- cubic Dy2O3, oxygen vacancy defect (Vac_O): r2SCAN with HSE06 band edges zero-phonon line for hole capture in charge state +1 2.97 eV, average phonon energy ⟨ħω⟩ for hole trapping at a defect of charge +1 45 meV, vertical emission energy for radiative hole capture by the +1 state 1.97 eV
- BiZn2VO6 [P-1], tin dopant on a bismuth site (Sn_Bi): r2SCAN with HSE06 band edges (remark: further charges may be stable) zero-phonon line for hole capture in charge state -1 2.27 eV, relaxation energy for hole capture in charge state -1 0.76 eV, average phonon energy ⟨ħω⟩ for hole trapping at a defect of charge -1 51 meV, lower limit on the Huang–Rhys factor for hole capture by a center of charge -1 14.9, classical hole capture barrier (q = -1) 0.74 eV, vertical emission energy for radiative hole capture by the -1 state 1.50 eV
- zinc-blende Ge0.5Si0.5, lanthanum dopant on a silicon site (La_Si): r2SCAN with HSE06 band edges zero-phonon line for hole capture in charge state -1 0.69 eV, relaxation energy for hole capture in charge state -1 0.25 eV, average phonon energy ⟨ħω⟩ for hole trapping at a defect of charge -1 19 meV, lower limit on the Huang–Rhys factor for hole capture by a center of charge -1 13.1, classical hole capture barrier (q = -1) 0.19 eV, vertical emission energy for radiative hole capture by the -1 state 0.43 eV
- forsterite (Mg2SiO4) [Pnma], magnesium vacancy defect (Vac_Mg), Wyckoff position 4a (0, 0, 0): r2SCAN with HSE06 band edges (remark: further charges may be stable) ZPL of the conduction-band-to-defect transition (initial charge state -1) 3.85 eV, E_rel (e⁻ capture at q = -1) 1.32 eV, mean energy of the phonons coupled to electron capture by a center of charge -1 80 meV, lower bound on the Huang–Rhys factor S for electron capture in charge state -1 16.5, classical ΔEb for nonradiative electron capture at charge -1 1.20 eV, photoluminescence peak energy for radiative recombination of a conduction-band electron with the defect in charge state -1 2.52 eV
- tetragonal ZrO2, interstitial titanium atom (Ti_i): r2SCAN with HSE06 band edges (remark: further charges may be stable) zero-phonon line for hole capture in charge state +2 3.32 eV, relaxation energy for hole capture in charge state +2 0.94 eV, average phonon energy ⟨ħω⟩ for hole trapping at a defect of charge +2 62 meV, lower limit on the Huang–Rhys factor for hole capture by a center of charge +2 15.1, vertical emission energy for radiative hole capture by the +2 state 2.38 eV
- orpiment (As2S3) [P21/c], Cr on As's site, site 4e at 0.38 0.18 0.01: r2SCAN+rVV10 with HSE06 band edges zero-phonon line for hole capture in charge state -1 1.97 eV, relaxation energy for hole capture in charge state -1 0.42 eV, average phonon energy ⟨ħω⟩ for hole trapping at a defect of charge -1 25 meV, lower limit on the Huang–Rhys factor for hole capture by a center of charge -1 16.6, classical hole capture barrier (q = -1) 1.41 eV, vertical emission energy for radiative hole capture by the -1 state 1.55 eV
- wurtzite GaN [P63mc], interstitial Mn: DFT-HSE06 (remark: further charges may be stable) zero-phonon line for hole capture in charge state +1 2.84 eV
- SrBiO2Br [Cmcm], interstitial hydrogen atom (H_i): r2SCAN with HSE06 band edges zero-phonon line for hole capture in charge state -1 2.96 eV, relaxation energy for hole capture in charge state -1 1.58 eV, vertical emission energy for radiative hole capture by the -1 state 1.38 eV, free-to-bound emission linewidth at 300 K (hole capture in charge state -1) 0.73 eV
- alpha-quartz SiO2 [P3221], aluminum dopant on a silicon site (Al_Si): DD-RSH-CAM (remark: further charges may be stable) ZPL of the conduction-band-to-defect transition (initial charge state 0) 7.36 eV, E_rel (e⁻ capture at q = 0) 1.91 eV, mean energy of the phonons coupled to electron capture by a center of charge 0 91 meV, lower bound on the Huang–Rhys factor S for electron capture in charge state 0 20.9, classical ΔEb for nonradiative electron capture at charge 0 3.89 eV, photoluminescence peak energy for radiative recombination of a conduction-band electron with the defect in charge state 0 5.45 eV
- Pb2ZrTiO6 [R3m], interstitial copper atom (Cu_i): r2SCAN with HSE06 band edges (remark: further charges may be stable) ZPL of the conduction-band-to-defect transition (initial charge state +2) 1.99 eV, E_rel (e⁻ capture at q = +2) 1.05 eV, photoluminescence peak energy for radiative recombination of a conduction-band electron with the defect in charge state +2 0.94 eV, emission FWHM at 300 K for electron capture in charge state +2 0.64 eV
- ordered Cd0.5Zn0.5Te [Cm], tellurium antisite on the cadmium site (Te_Cd), Wyckoff position 2a (0.24, 0, 0.74): r2SCAN+rVV10 with HSE06 band edges (remark: further charges may be stable) zero-phonon line for hole capture in charge state -2 1.40 eV, relaxation energy for hole capture in charge state -2 0.29 eV, average phonon energy ⟨ħω⟩ for hole trapping at a defect of charge -2 12 meV, lower limit on the Huang–Rhys factor for hole capture by a center of charge -2 23.8, classical hole capture barrier (q = -2) 1.07 eV, vertical emission energy for radiative hole capture by the -2 state 1.11 eV
- tetragonal Mg2TiO4, aluminum dopant on a titanium site (Al_Ti): r2SCAN with HSE06 band edges ZPL of the conduction-band-to-defect transition (initial charge state 0) 4.03 eV, E_rel (e⁻ capture at q = 0) 1.41 eV, mean energy of the phonons coupled to electron capture by a center of charge 0 66 meV, lower bound on the Huang–Rhys factor S for electron capture in charge state 0 21.5, photoluminescence peak energy for radiative recombination of a conduction-band electron with the defect in charge state 0 2.62 eV
- sphalerite ZnTe, zirconium dopant on a zinc site (Zr_Zn): DFT-HSE06 zero-phonon line for hole capture in charge state 0 1.43 eV, relaxation energy for hole capture in charge state 0 0.15 eV, average phonon energy ⟨ħω⟩ for hole trapping at a defect of charge 0 21 meV, lower limit on the Huang–Rhys factor for hole capture by a center of charge 0 7.5, classical hole capture barrier (q = 0) 2.65 eV, vertical emission energy for radiative hole capture by the 0 state 1.27 eV
- Sr6ZrO8 [Fm-3m], strontium antisite on the zirconium site (Sr_Zr): r2SCAN with HSE06 band edges ZPL of the conduction-band-to-defect transition (initial charge state -1) 3.49 eV, E_rel (e⁻ capture at q = -1) 0.80 eV, mean energy of the phonons coupled to electron capture by a center of charge -1 39 meV, lower bound on the Huang–Rhys factor S for electron capture in charge state -1 20.7, classical ΔEb for nonradiative electron capture at charge -1 2.25 eV, photoluminescence peak energy for radiative recombination of a conduction-band electron with the defect in charge state -1 2.69 eV
- HfS2 [Fd-3m], niobium dopant on a hafnium site (Nb_Hf): r2SCAN with HSE06 band edges zero-phonon line for hole capture in charge state 0 1.08 eV, relaxation energy for hole capture in charge state 0 0.34 eV, average phonon energy ⟨ħω⟩ for hole trapping at a defect of charge 0 34 meV, lower limit on the Huang–Rhys factor for hole capture by a center of charge 0 10.0, classical hole capture barrier (q = 0) 0.41 eV, vertical emission energy for radiative hole capture by the 0 state 0.74 eV
- Sc3InS6 [R3], tin dopant on an indium site (Sn_In): r2SCAN with HSE06 band edges zero-phonon line for hole capture in charge state 0 1.59 eV, relaxation energy for hole capture in charge state 0 0.36 eV, average phonon energy ⟨ħω⟩ for hole trapping at a defect of charge 0 36 meV, lower limit on the Huang–Rhys factor for hole capture by a center of charge 0 10.1, classical hole capture barrier (q = 0) 1.06 eV, vertical emission energy for radiative hole capture by the 0 state 1.23 eV